r2SCAN+U gives Zn2MnSbO6 (space group P1) a bulk over shear modulus of 2.30, a longitudinal sound speed of 6.69 km/s, a transverse sound speed of 3.51 km/s, a mean sound speed of 3.92 km/s, a Debye temperature of 530 K and a minimum lattice thermal conductivity of 1.6 W/(m K).

r2SCAN+rVV10 predicts that amorphous Sb34Ge18Se25Te23 (remark: a learned potential made the glass; its conductivities tend to be high) has a Cahill-Pohl minimum thermal conductivity at 300 K of 0.29 W/(m K), a Cahill-Pohl minimum thermal conductivity at high temperature of 0.29 W/(m K), a longitudinal speed of sound of 2.46 km/s and a transverse speed of sound of 1.35 km/s.

r2SCAN + spin-orbit coupling predicts that electron transport in AgIn2AsS2 (space group I-4m2) (remark: The undoped crystal's own electrons and holes change the coefficient by 10 μV/K or more up to 10¹⁸ per cm³ at 600 K and up to 10¹⁹ at 900 K, and the second set's often at heavier doping and lower temperature too. Those values hang on the gap, and on giving electrons and holes the same relaxation time. r2SCAN usually makes a gap too narrow. HSE06 gives these bands a gap of 0.77 eV) has a Seebeck coefficient at 900 K (doping 1e+18 per cm³) of -124 μV/K and a Seebeck coefficient at 900 K (doping 1e+19 per cm³) of -139 μV/K.

r2SCAN gives Ta4NbB6 (space group Cmmm) a nearest neighbours (B–B) of 1.81 Å, a nearest neighbours (Ta–B) of 2.36 Å and a nearest neighbours (Nb–B) of 2.45 Å.

r2SCAN + spin-orbit coupling gives Y4CoAu3 (space group P4/mmm) a magnetic anisotropy constant of 0.66 MJ/m³, a magnetic anisotropy energy of 0.73 meV per magnetic atom and a spin magnetisation of 0.06 T.

r2SCAN predicts that BeB2C2 (space group Pmmn) (at 600 K) has a frequency below which heat is carried in 100 nm grains (50%) of 272 cm-1 and a frequency below which heat is carried in 100 nm grains (90%) of 736 cm-1.

r2SCAN+rVV10 predicts that Ba2Cu2ThSe5 (space group C2/m) (absolute temperature 300 K) has a lattice thermal conductivity (a) of 1.5 W/(m K), a lattice thermal conductivity (b) of 2.6 W/(m K) and a lattice thermal conductivity (c) of 1.5 W/(m K).

r2SCAN gives Ca2Nb3Ge4 (space group P2_1/c) a nearest neighbours (Nb–Ge) of 2.59 Å, a nearest neighbours (Ge–Ge) of 2.61 Å and a nearest neighbours (Ca–Ge) of 2.88 Å.

mBEEF gives 2H-SiC (ε_[0001] = -3%, uniaxial) an energy relative to the unstrained cell of 17.10 meV/atom and a uniaxial stress, positive in tension of -17.78 GPa.

r2SCAN gives a neutral Sn vacancy in fluorite-type PtSn2 (space group Fm-3m) (Sn-rich) a defect formation energy of 0.3 eV.

r2SCAN predicts that Mg3Pd3In (space group R-3m) (remark: metallic, and in good metals electrons carry most of the heat) has an electronic thermal conductivity by Wiedemann Franz at 300 K of 57 W/(m K), a bulk over shear modulus of 3.12, a longitudinal sound speed of 4.47 km/s, a transverse sound speed of 2.12 km/s, a mean sound speed of 2.38 km/s, a Debye temperature of 270 K and a minimum lattice thermal conductivity of 0.70 W/(m K).

r2SCAN gives Zr2BC (space group Cmcm) a plasma frequency of 3.73 eV, a rms Fermi velocity of 4.62 ×10⁵ m/s, a resistivity times mean free path of 17.0 ×10⁻¹⁶ Ω m², a lowest plasma frequency of 2.91 eV, a highest plasma frequency of 4.62 eV and a resistivity times mean free path along best axis of 11.6 ×10⁻¹⁶ Ω m².

PBEsol gives Ta2CrCo (space group Fm-3m) (remark: without LO-TO splitting) a top optical phonon of 269 cm⁻¹.

r2SCAN+rVV10 predicts that the cubic thorium dioxide (110)/orthorhombic Ge2ON2(100) interface, lattice match 2 has a work of separation of 0.819 J/m², a shortest distance across of 2.35 Å and an interface dipole of -2.87 eV.

r2SCAN gives TiV2W5 (space group I4/mmm) a states at the Fermi level of 0.88 per eV per atom.

r2SCAN gives SrPdIO6 (space group C2) a net moment of 0.0 μB per atom.